Simulation summary

compound & space group & system & theory & remark & result \\
\hline
Cu$_2$MgI$_4$ & Cmmm, orthorhombic & - & hybrid DFT (HSE06) & - & mean atomic volume 28.2 Å3/atom \\
TaNbW & C2/m, monoclinic & - & DFT (r2SCAN) & - & DOS at the Fermi level 0.93 per eV per atom \\
SrVO$_2$(SeO$_3$)F & Pbca, orthorhombic & $\mathrm{Ni_{V}}$ center & r²SCAN with HSE06 band edges & further charges may be stable & number of unpaired electrons per defect of charge +3 0.00; number of unpaired electrons per defect of charge +1 2; number of unpaired electrons per defect of charge -1 2; number of unpaired electrons per defect of charge -3 2 \\
Ba$_2$SrUO$_6$ & Fm$\bar{3}$m, cubic & - & hybrid DFT (HSE06) & - & mean atomic volume 17.6 Å3/atom \\
LaAgInGa2 & Imm2 & - & DFT (r2SCAN) & - & mean atomic volume 22.2 Å3/atom \\
Cs2K2AuCl3 & P4/mmm & - & BEEF-vdW & - & Voigt–Reuss–Hill shear modulus 6.38 GPa; polycrystalline Young's modulus (Hill) 16.32 GPa; highest zone-center phonon frequency of the computed cell 126.1 1/cm; mixing enthalpy with respect to Pm$\bar{3}$m K$_4$AuCl$_3$ and Pm$\bar{3}$m Cs$_4$AuCl$_3$ 28.97 meV atom⁻¹; Hill-averaged Poisson ratio 0.279; longitudinal acoustic velocity (polycrystalline average) 2.557 km s⁻¹ \\
SrHf$_{0.75}$Zr$_{0.25}$O$_3$/La$_{0.5}$Bi$_{0.5}$Sc$_{0.5}$Lu$_{0.5}$O$_3$ heterostructure, pseudomorphic on PrScO$_3$(001) & - & - & a dielectric-dependent hybrid + SOC & - & hole barrier from SrHf0.75Zr0.25O3 into La0.5Bi0.5Sc0.5Lu0.5O3 -1.224 eV; theoretical energy gap of SrHf0.75Zr0.25O3 6.223 eV; theoretical energy gap of La$_{0.5}$Bi$_{0.5}$Sc$_{0.5}$Lu$_{0.5}$O$_3$ 3.900 eV \\
Sc$_2$Pd$_5$Ag & Pbam, orthorhombic & - & DFT (r2SCAN) & - & real part ε$_1$ of the complex permittivity for 633 nm light 21; imaginary part of the dielectric function at 633 nm 32 \\